Calculated properties

At the DFT-PBEsol level, RbCaBrI2 [P21/m, monoclinic] shows a V/N of 41 Å3/atom.
According to DFT-r2SCAN, Rb2Zn3RuF12 [R-3m] has an E_f of -2.5 eV per atom.
According to r²SCAN+rVV10, the (10-10) surface of Nd3AgSiS7 [P63] (remark: 4f levels left out) has a surface IP of 5.7 eV.
According to DFT-r2SCAN, YbAu2 [I4/mmm, tetragonal] has a volume-specific absorption cross-section σ_abs/V of a small sphere in H₂O (400–700 nm) of 23 μm²/μm³ and a volume-specific absorption cross-section σ_abs/V of a small sphere in H₂O (700–1350 nm) of 6.4 μm²/μm³.
At the DFT-HSE06 level, RbRhF4 [I4/mcm, tetragonal] shows a computed bandgap energy of 2.8 eV.
At the DFT-r2SCAN level, CaPbLa2O6 [R3, rhombohedral] shows a number of electrons in occupied 6s states per Pb atom of 0.9, an occupied Pb 6s band centre relative to the VBM of -6.41 eV, a number of electrons in occupied 6p states per Pb atom of 0.9, an occupied Pb 6p band centre relative to the VBM of -2.88 eV, a number of electrons in occupied 5d states per La atom of 1.2 and an occupied La 5d band centre relative to the VBM of -1.82 eV.
At the DFT-r2SCAN level, IrIn2Ga [I41/amd, tetragonal] shows a number of electrons in occupied 4s states per Ga atom of 1.3, an occupied Ga 4s band centre relative to the VBM of -6.37 eV, a number of electrons in occupied 4p states per Ga atom of 2.0 and an occupied Ga 4p band centre relative to the VBM of -3.21 eV.
At the DFT-r2SCAN level, Nd2Pt2O7 [Fd-3m, cubic] shows a Nd RMS displacement per axis at 298 K of 0.071 Å, a Pt RMS displacement per axis at 298 K of 0.048 Å and an O RMS displacement per axis at 298 K of 0.071 Å.